First-principles data

Ti5Rh3 [Im-3m] was studied in PBEsol+DMFT, where its highest long-lived on-site d-electron moment in the paramagnetic (PM) phase equals 0.409 μ_B and its highest instantaneous on-site magnetic moment of the d electrons equals 1.710 μ_B. Mn23C6 [Fm-3m] was studied in PBEsol+DMFT, where its highest long-lived on-site d-electron moment in the paramagnetic (PM) phase equals 2.679 μ_B and its highest instantaneous on-site magnetic moment of the d electrons equals 3.085 μ_B. Within r²SCAN shifted to the HSE06 gap, Ca3C3Se [P3m1] is found to have a computed absorption onset relative to the band gap of 0.24 eV, a photon energy at which the direct absorption coefficient reaches 10 μm⁻¹ of 2.71 eV, a direct absorption coefficient at 589 nm of 0.00 per μm and an ideal solar conversion efficiency of a 0.5 micron thick PV cell without phonon-assisted absorption of 14.2 %. Within r²SCAN+U, Li2NiW2O8 [P-1] is found to have a Pugh's ratio B/G of 1.87, a longitudinal sound velocity of 5.54 km/s, a vt of 3.10 km/s, a Debye sound velocity vD of 3.45 km/s, a Debye temp. of 472 K and a minimum lattice thermal conductivity κ_min of 1.4 W/(m K). Within r2SCAN, LaMg2Ga4 [Immm] is found to have a shortest Ga–Ga bond length of 2.49 Å, a nearest-neighbour Mg–Ga distance of 2.71 Å and a nearest-neighbour La–Ga distance of 3.26 Å. kesterite-type Cu2ZnGeTe4 was studied in LDA, where its wavenumber of the lowest-lying optical phonon at the Brillouin zone centre (negative if imaginary) equals 55.41 cm⁻¹. Within BLYP, V_Si^× (6-fold site) in Ni2Si3 [P63/mmc] (40-atom simulation cell) is found to have a density of states within about 0.4 eV of the Fermi energy of 0.336 states/eV per atom. Within r²SCAN+U, CaTi2O4 [Cmcm] is found to have a bulk modulus K of 176 GPa.